crystal	space group	method	result
GaAlO3	R3	DFT (PBEsol)	volume of the unit cell (hexagonal axes, 60 atoms) 548.4 Å³
rhombohedral Hf2Rh4ScZn	R-3m, rhombohedral	DFT (r2SCAN)	volume of the unit cell (hexagonal axes, Z = 3) 384.2 Å³
cubic Mn3Nb12Ru	Pm-3m, cubic	DFT (r2SCAN)	volume of the unit cell (Z = 1) 266.6 Å³
orthorhombic Pt11W3	Amm2, orthorhombic	DFT (r2SCAN)	volume of the unit cell (Z = 2) 426.7 Å³
cubic CuK3S2	I4_132, cubic	DFT (r2SCAN)	volume of the unit cell (48 atoms) 1470 Å³; volume per atom 30.62 Å³
orthorhombic K3O7PuSi2	Cmcm, orthorhombic	r²SCAN+U	volume of the unit cell 846.6 Å³; number of atoms in the cell 52; volume per atom 16.28 Å³
monoclinic B4O7Sr	C2, monoclinic	hybrid DFT (HSE06)	volume of the unit cell 202.3 Å³; number of atoms in the cell 24
TaNb4Mo5	P4/mmm	SevenNet-l3i5 (machine-learned potential)	volume of the unit cell 170.4 Å³; number of atoms in the cell 10
hexagonal Mg3S2Se	P6_3mc, hexagonal	PET-OMat-S (machine-learned potential)	volume of the unit cell 291.9 Å³; number of formula units Z 2; volume per atom 24.32 Å³
CaRh	Pm-3m	r²SCAN+rVV10	volume of the unit cell 38.36 Å³; number of formula units Z 1; volume per atom 19.18 Å³
tetragonal Al4As3GaN2	I-4m2, tetragonal	DFT (r2SCAN)	volume of the unit cell (Z = 2) 336.9 Å³
V2Mn3CoPb2	R3m	hybrid DFT (HSE06)	volume of the unit cell (hexagonal axes) 326.4 Å³; number of formula units Z 3
orthorhombic Ge3Ti	Cmcm, orthorhombic	GAM	volume of the unit cell (Z = 4) 266.1 Å³
monoclinic HfS2Se2Ta	Cm, monoclinic	r²SCAN+rVV10	volume of the unit cell 264.9 Å³; number of atoms in the cell 12
cubic GeSiSn2V12	Fm-3, cubic	DFT (PBEsol)	volume of the unit cell 887.3 Å³; number of atoms in the cell 64
trigonal Mn3Na2O6Si	P31m, trigonal	r²SCAN+U	volume of the unit cell 155.9 Å³; number of atoms in the cell 12